Simulation summary

crystal  symmetry  functional  result
Na2TlMnI6  #146  r2SCAN+U+rVV10  Tl local moment -0.18 Bohr magnetons; Mn local moment 4.56 Bohr magnetons
Na4CrO4  #2  r2SCAN+U  calculated electronic band gap 1.80 eV